Calculated properties

CaYRu4 in P6_3mc, no. 186 by DFT (PBE) => magnetic moment 0.00 Bohr magnetons per atom
TlFeS2 in C2/m, no. 12 by HSE06 hybrid DFT => calculated band gap Eg 2.30 eV